PBE0 run on low quartz (SiO₂), aluminum-fluorine pair (Al_Si–Fᵢ) (remark: Al_Si–F_i(0) can rearrange into a lower defect; Al_Si–F_i can rearrange into a lower defect) finished: E(+1/0) - E_VBM = 0.48 eV, E(0/−1) - E_VBM = 2.80 eV
MEAM (force field) run on L12 Cu₃Pt, [110] axis strained uniaxially by +1.5% finished: volume = 13 Å³ per atom
r²SCAN+rVV10 run on Mg₂CaSb₂ (P-3m1) finished: convex hull distance ΔE_hull = 0.0 meV per atom, E_coh per atom = 3.17 eV per atom, D_calc = 3.92 g/cm³, heat of formation with spin-orbit effects included = -0.881 eV per atom [observed: density = 3.95 g/cm³ (Al2CaSi2 type, direct density measurement)]
r²SCAN+rVV10 run on amorphous Nb72Ge14Zr14 oxide (remark: a learned potential made the glass) finished: glass-limit thermal conductivity at room temperature from Cahill's formula = 0.83 W/(m K), high-T Cahill-Watson-Pohl minimum thermal conductivity = 0.91 W/(m K), speed of sound (longitudinal) = 4.55 km s⁻¹, transverse elastic wave velocity = 2.57 km s⁻¹
r²SCAN+D3(BJ)-ATM run on Cu₄CaP₂ (R-3m), under biaxial strain of +1% in the (0001) plane, other dimensions fixed finished: density of electronic states g(E) within roughly 0.2 eV on either side of the Fermi level = 0.174 states/eV per atom, strain-induced change in total energy = 2.696 meV per atom, ⟨σ∥⟩ (tension positive) = 2.835 GPa
r2SCAN run on Sc₄C₃ (I-43d) finished: total magnetic moment per atom = 0.0 μ_B/atom
r²SCAN+rVV10 run on (10-11) SrGe₂ surface (P-3m1) finished: work function φ = 3.5 eV
r²SCAN+rVV10 with HSE06 band edges run on Fd-3m Si(100) covered by Fm-3m PbS(100) finished: band offset VBM(film) − VBM(substrate) = 0.18 eV
HSE06 + spin-orbit coupling run on NbS₂Br₂ (P-1), p-type carriers finished: Seebeck coefficient (1e+18 cm⁻³ doping, 900 K) = 753 uV/K, Seebeck coefficient (1e+19 cm⁻³ doping, 900 K) = 554 uV/K, Seebeck coefficient (1e+20 cm⁻³ doping, 900 K) = 356 uV/K, Seebeck coefficient (1e+21 cm⁻³ doping, 900 K) = 152 uV/K
PBEsol run on Sn₅Te (C2/m) finished: wavenumber of the lowest-lying optical phonon at the Brillouin zone centre (negative if imaginary) = 14.81 cm⁻¹
r2SCAN run on Ti₂Ca₂BaH₁₄ (I4/mmm) finished: rms displacement of Ba along c at 298 K = 0.092 Å, Ba RMS displacement ⊥ c at 298 K = 0.092 Å, rms displacement of Ca along c at 298 K = 0.087 Å, Ca RMS displacement ⊥ c at 298 K = 0.090 Å, rms displacement of Ti along c at 298 K = 0.067 Å, Ti RMS displacement ⊥ c at 298 K = 0.074 Å
r²SCAN+rVV10 run on YTlTe₂ (R-3m), for T = 300 K finished: frequency at 50% cumulative lattice thermal conductivity for 100 nm grains = 35 cm⁻¹, frequency at 90% cumulative lattice thermal conductivity for 100 nm grains = 148 cm⁻¹
HSE06 run on Ta₈LuLa₇O₈N₁₆ (Cm), non-spin-polarized finished: volume = 13 Å³ per atom
r2SCAN run on Ga₂Rh₃Ni (P4/mmm) finished: E_f = -0.5 eV per atom
HSE06 run on SrB₂S₄ (I4/m) finished: computed band gap = 3.8 eV
r²SCAN+rVV10 run on Ba₂Se₃ (I4₁md) finished: electron effective mass = 0.53 mₑ
r²SCAN shifted to the HSE06 gap run on PuPb₂CaO₆ (P2₁/c) finished: n(0) = 2.23, optical dielectric constant = 4.99, real refractive index (589 nm) = 2.34, double refraction at long wavelengths = 0.133, optical anisotropy Δn (589 nm) = 0.153, direct-transition absorption onset at α = 1 × 10⁴ cm⁻¹ = 2.51 eV
r2SCAN run on α-BeSO₄ finished: modulus of the sulfur nuclear quadrupole coupling e²Qq/h = 1.21 MHz, maximum sulfur nuclear quadrupole resonance (NQR) frequency = 0.603 MHz, principal EFG component Vzz at the O site = 14.5 ×10²¹ V/m², EFG asymmetry parameter η at the O site = 0.13, modulus of the oxygen nuclear quadrupole coupling e²Qq/h = 8.95 MHz, maximum oxygen nuclear quadrupole resonance (NQR) frequency = 2.68 MHz
r2SCAN run on MoZnTeO₆ (P2₁2₁2) finished: Frohlich parameter (hole) = 5.5, Frohlich parameter (electron) = 3.3
r²SCAN + spin-orbit coupling run on CrAlSc₂S₆ (R3) finished: spin magnetisation = 0.18 T
r2SCAN run on CuAsO3 (R-3), (2-1-19) surface, ending in CuAsO2 (out of Cu2As2O5) over O finished: directionally averaged tensile surface stress = 0.2 N/m
r2SCAN run on Ga₆MgCa₅ (Immm) finished: principal EFG component Vzz at the Mg site = -0.97 ×10²¹ V/m², EFG asymmetry parameter η at the Mg site = 0.70, modulus of the magnesium nuclear quadrupole coupling e²Qq/h = 4.67 MHz, maximum magnesium nuclear quadrupole resonance (NQR) frequency = 1.30 MHz
r2SCAN run on Au₅HfSc₄ (P4/mmm) (remark: metallic, and in good metals electrons carry most of the heat) finished: B/G ratio = 3.04, vl = 3.90 km s⁻¹, transverse sound velocity = 1.87 km s⁻¹, average sound velocity = 2.10 km s⁻¹, Debye characteristic temperature = 233 K, lower limit of lattice thermal conductivity = 0.59 W/(m K)
r2SCAN run on Cu₂SrSe₂ (P-3m1) finished: pressure coefficient of the band gap dE_g/dP = 55.0 meV/GPa, computed volume deformation potential of the band gap aV = -3.60 eV, computed volume deformation potential of the minimum direct band gap = -3.60 eV, inverse volume compressibility = 65.4 GPa
HSE06 run on (100) SnBa₂ surface (Pnma), Ba termination above Ba, from the bulk band edges finished: surface electron affinity (EA) = 1.6 eV
r2SCAN run on Al₅Mg (P1) finished: CIELAB lightness = 97, CIELAB red-green coordinate a* = 0.00, CIELAB yellow-blue coordinate b* = 0.00, colour coordinate C* (CIELAB) = 0.00
r2SCAN run on B1 ZrN, for T = 600 K finished: cubic anharmonicity of the forces at classical thermal amplitudes as a percentage of the harmonic term = 19, percent of heat-carrying phonon scattering due to four-phonon processes = 41, coherences' conductivity κC as a percentage of total lattice thermal conductivity = 0.00
r2SCAN run on FeScSi (Pnma) finished: principal EFG component Vzz at the Sc site = -0.74 ×10²¹ V/m², EFG asymmetry parameter η at the Sc site = 0.68, modulus of the scandium nuclear quadrupole coupling e²Qq/h = 3.94 MHz, maximum scandium nuclear quadrupole resonance (NQR) frequency = 0.803 MHz, principal EFG component Vzz at the Fe site = 2.58 ×10²¹ V/m², EFG asymmetry parameter η at the Fe site = 0.53
r2SCAN run on ZrGe₃ (Cmcm) finished: elastic tensor component C44 = 71.3 GPa, elastic tensor component C55 = 91.1 GPa, elastic tensor component C66 = 71.4 GPa
r2SCAN run on Au4InSn12 (Im-3) finished: principal EFG component Vzz at the In site = 0.00 ×10²¹ V/m², principal EFG component Vzz at the Sn site = 2.26 ×10²¹ V/m², EFG asymmetry parameter η at the Sn site = 0.11
r2SCAN run on Zr₆GeSb₂ (P-6) finished: D_calc = 7.226 g/cm³, nearest-neighbor distance averaged over all atoms = 2.862 Å
r²SCAN+rVV10 run on Fm-3m KCl(100) grown on P6₃/mmc MoTe₂(0001) finished: work of separation W_sep = 0.232 J m⁻², shortest interfacial contact distance = 3.80 Å, dipole potential step across the interface = -0.236 eV